First-principles data

Ni2Pd3 [R-3m], double counting: fixed, bands: pbesol, kelvin: 600 / PBEsol+DMFT at 600 K with a fixed double counting, paramagnetic / gap in the paramagnetic DMFT spectral function: 0.0 eV / largest dynamically screened local magnetic moment along a single axis in the paramagnetic phase (DMFT): 0.73 Bohr magnetons / max. local √⟨m_z²⟩ (DMFT): 1.07 Bohr magnetons
tetragonal FePdAu₂ [P4/mmm, no. 123], double counting: fixed, bands: r2scan, kelvin: 600 / r²SCAN+DMFT at 600 K with a fixed double counting, paramagnetic / gap in the paramagnetic DMFT spectral function: 0.0 eV / largest dynamically screened local magnetic moment along a single axis in the paramagnetic phase (DMFT): 2.84 Bohr magnetons / max. local √⟨m_z²⟩ (DMFT): 2.92 Bohr magnetons
Ni3Mo8N12 [P312] / r²SCAN+DMFT at 600 K with a fixed double counting, paramagnetic / gap in the paramagnetic DMFT spectral function: 0.0 eV / max. local √⟨m_z²⟩ (DMFT): 2.04 Bohr magnetons / largest dynamically screened local magnetic moment along a single axis in the paramagnetic phase (DMFT): 1.39 Bohr magnetons
orthorhombic Sc₃CoAs₂ [Pnma, no. 62] / PBEsol+DMFT at 600 K with a fixed double counting, paramagnetic / gap in the paramagnetic DMFT spectral function: 0.0 eV / DMFT mass enhancement: 1.07 / linear specific-heat coefficient γ (DMFT, per f.u.): 6.2 mJ/(mol K²) / max. local √⟨m_z²⟩ (DMFT): 1.38 Bohr magnetons / largest dynamically screened local magnetic moment along a single axis in the paramagnetic phase (DMFT): 0.08 Bohr magnetons
cubic ScZrFe₄ [F4̄3m, no. 216] / r²SCAN+DMFT at 600 K with a fixed double counting, paramagnetic / gap in the paramagnetic DMFT spectral function: 0.0 eV / max. local √⟨m_z²⟩ (DMFT): 1.98 Bohr magnetons / largest dynamically screened local magnetic moment along a single axis in the paramagnetic phase (DMFT): 0.86 Bohr magnetons
HfTaFe4 [F-43m], double counting: fixed, bands: r2scan, kelvin: 600 / r²SCAN+DMFT at 600 K with a fixed double counting, paramagnetic / gap in the paramagnetic DMFT spectral function: 0.0 eV / largest dynamically screened local magnetic moment along a single axis in the paramagnetic phase (DMFT): 0.70 Bohr magnetons / max. local √⟨m_z²⟩ (DMFT): 1.93 Bohr magnetons
Mg2Co [Fm-3m], j: 0.44, double counting: fixed, bands: pbesol, kelvin: 600 / PBEsol+DMFT at 600 K with J = 0.44 eV and a fixed double counting, paramagnetic / gap in the paramagnetic DMFT spectral function: 0.0 eV / DMFT mass enhancement: 2.29 / linear specific-heat coefficient γ (DMFT, per f.u.): 19.4 mJ/(mol K²) / largest dynamically screened local magnetic moment along a single axis in the paramagnetic phase (DMFT): 0.63 Bohr magnetons / max. local √⟨m_z²⟩ (DMFT): 1.24 Bohr magnetons
rhombohedral TaCo₂Pd [R3̄m, no. 166], double counting: fixed, kelvin: 600 / PBEsol+DMFT at 600 K with a fixed double counting, paramagnetic / gap in the paramagnetic DMFT spectral function: 0.0 eV / DMFT mass enhancement: 1.61 / linear specific-heat coefficient γ (DMFT, per f.u.): 16.5 mJ/(mol K²) / largest dynamically screened local magnetic moment along a single axis in the paramagnetic phase (DMFT): 0.30 Bohr magnetons / max. local √⟨m_z²⟩ (DMFT): 1.47 Bohr magnetons